Calculations on CrSCl (space group Pmmn) with r2SCAN+rVV10 yield a net magnetic moment μ of 1.00 μ_B/atom.

With r2SCAN+rVV10, we obtain for NaIn2UBr8 (space group P2/m) a net magnetic moment μ of 0.00 μ_B/atom.

With r2SCAN+rVV10, we obtain for CsGdZnTe3 (space group Cmcm) a net magnetic moment μ of 0.00 μ_B/atom.

Calculations on Fe3RhAs4 (space group Pm) with r²SCAN yield a net magnetic moment μ of 0.00 μ_B/atom.

Calculations on BaZrSnO5 (space group C2/m) with r²SCAN yield a net magnetic moment μ of 0.00 μ_B/atom.

With r2SCAN+rVV10, we obtain for Cs2TlMnICl5 (space group P4/mmm) a net magnetic moment μ of 0.00 μ_B/atom.

Calculations on Fe2Au5As3 (space group Pm) with r2SCAN+rVV10 (remark: the magnetic order is undecided) yield a net magnetic moment μ of 0.19 μ_B/atom.

With r2SCAN+rVV10, we obtain for MgBe2N2 (space group P-3m1) a net magnetic moment μ of 0.00 μ_B/atom.